IrSi/Si(110), with H segregation / r2SCAN with HSE06 band edges (remark: this method failed its lab check) / electron injection barrier: 0.69 eV / hole injection barrier: 0.43 eV